First-principles data

According to r2SCAN, the 121Sb Mössbauer spectrum of La2Rh4Sb3 (Cmce) has an average isomer shift relative to InSb of 1.40 mm/s.
According to r2SCAN, the 121Sb Mössbauer spectrum of Ti2CoRhSb2 (Pm) has an average isomer shift relative to InSb of 2.80 mm/s.
According to r2SCAN, the 121Sb Mössbauer spectrum of Sr2Cu4GeSb3 (P-4m2) has an average isomer shift relative to InSb of 1.24 mm/s.
At the r2SCAN level, the 121Sb Mössbauer spectrum of PdAuSb4 (P21/c) shows an average isomer shift relative to InSb of -1.59 mm/s.